Within r2SCAN+rVV10, Nd2USe5 [Pnma] is found to have a conventional cell volume (32 atoms) of 818.6 Å³ and a volume per atom of 25.58 Å³.

Ca2In3Sn [Cm, no. 8] was studied in HSE06, where its cell volume (Z = 2) equals 335.3 Å³.